DFT results

Stillinger-Weber (force field) gives CdHg2Zn2Se5 (space group R3m) a volume of the unit cell (hexagonal axes, 30 atoms) of 771.8 Å³.
PBE+D3(BJ) predicts that CuPt-ordered Ga2PAs has a volume of the unit cell (hexagonal axes) of 262.5 Å³ and a number of formula units Z of 3.
PBEsol gives Ge6TeS2Se3 (space group Cm) (remark: doubtful: it relaxed to a cell whose proportions differ from the given one's by over 8%) a volume of the unit cell (24 atoms) of 573.9 Å³.
r2SCAN predicts that ThMoTe2O9 (space group C2/c) has a volume of the unit cell (Z = 8) of 1561 Å³.
r2SCAN predicts that Cd2BeMgTe4 (space group Cm, monoclinic) has a volume of the unit cell (Z = 2) of 503.2 Å³.
r2SCAN gives CuInGa4Se8 (space group P-42m) a volume of the unit cell of 345.6 Å³ and a number of atoms in the cell of 14.
r2SCAN predicts that Mg4Si6O6N6Te (space group P-43m, cubic) has a volume of the unit cell of 629.3 Å³ and a number of formula units Z of 2.
PBEsol predicts that Gd3S2F4 (space group I4/mmm, tetragonal) has a volume of the unit cell (18 atoms) of 289.6 Å³.
PET-OMat-S (machine-learned potential) gives chromium borate (space group R-3c, rhombohedral) a volume of the unit cell (hexagonal axes, Z = 6) of 271.7 Å³.
r2SCAN gives Al9Ni2Ba (space group P6/mmm, hexagonal) a volume of the unit cell of 214.1 Å³ and a number of atoms in the cell of 12.
PBE predicts that tungsten disulfide (space group R3m, rhombohedral) has a volume of the unit cell (hexagonal axes) of 197.4 Å³ and a number of atoms in the cell of 9.
PET-MAD-S 1.6 (machine-learned potential) predicts that VTaO5 (space group C2/m, monoclinic) has a volume of the unit cell of 361.3 Å³ and a number of formula units Z of 4.
r2SCAN predicts that MoCu2 (space group I4/mmm) has a volume of the unit cell (Z = 2) of 77.12 Å³.
PET-OMat-S (machine-learned potential) predicts that WMo8 (space group I4/mmm) has a volume of the unit cell (Z = 2) of 285.0 Å³.
PET-OMat-S (machine-learned potential) gives mercury sulfide (space group P63mc, hexagonal) a volume of the unit cell (Z = 6) of 323.9 Å³.
r2SCAN+U+rVV10 predicts that SmCrTeO6 (space group P-31c) has a volume of the unit cell of 227.3 Å³ and a number of formula units Z of 2.